Computed values

1. Pt2AgIrCu4Al12 in Cm: DFT-PBEsol volume of the conventional unit cell (40 atoms) 614.0 Å³
2. Pd5AuCd2 in I4/mmm: SevenNet-l3i5 (machine-learned potential) volume of the conventional unit cell 268.1 Å³, number of atoms in the cell 16
3. rock-salt hafnium carbide: DFT-r2SCAN volume of the conventional unit cell (8 atoms) 99.51 Å³
4. NaCrO4 in Cmcm: DFT-r2SCAN volume of the conventional unit cell 386.6 Å³, number of formula units Z 4
5. Ca2RhZn3 in P63/mmc: DFT-r2SCAN volume of the conventional unit cell 223.9 Å³, number of formula units Z 2
6. ordered K1.5Na0.5FeO4 in P-3m1: r2SCAN+U volume of the conventional unit cell (14 atoms) 215.7 Å³
7. HfTiNbC3 in I4mm: DFT (LDA) volume of the conventional unit cell (12 atoms) 131.6 Å³
8. antifluorite magnesium germanide in Fm-3m: DFT-r2SCAN volume of the conventional unit cell 256.6 Å³, number of formula units Z 4